compound	space group	theory	result
TiWCu	P4/nmm	r2SCAN+D3(BJ)	unit-cell volume (6 atoms) 85.95 Å³
AlInGa4P3As3	P1	PET-OMat-S (machine-learned potential)	volume of the unit cell (12 atoms) 277.8 Å³
tetragonal TaWN	P4/nmm, No. 129	hybrid DFT (HSE06)	volume of the unit cell (6 atoms) 73.86 Å³; volume per atom 12.31 Å³
zinc-blende ZnO	-	vdW-DF2	unit cell volume (8 atoms) 104.2 Å³
BiPTe3	R3m	rVV10	volume of the conventional unit cell (hexagonal axes, 15 atoms) 469.9 Å³
rhombohedral Sr2Ca2Zn3	R-3m, No. 166	DFT (r2SCAN)	cell volume (hexagonal axes, 21 atoms) 642.8 Å³
tetragonal SrPt2Al2	I4/mmm, No. 139	DFT (PBEsol)	cell volume (Z = 2) 194.6 Å³
orthorhombic K2O2	Immm, No. 71	DFT (r2SCAN)	unit cell volume 151.5 Å³; number of atoms in the cell 8; volume per atom 18.94 Å³